Ga3Ti10Sb3 (#189) | DFT-r2SCAN | volume of the conventional unit cell (Z = 1): 280.6 Å³
PdGeS4 (#10) | vdW-DF-C09 | volume of the conventional unit cell: 112.1 Å³ | number of atoms in the cell: 6